Calculated properties

## AgMg2InS4 (I-42m, tetragonal), N atom occupying a S lattice site (N_S)
r²SCAN with HSE06 band edges results
spectral width of the emission at T = 300 K (e⁻ capture, initial q = 0): 0.35 eV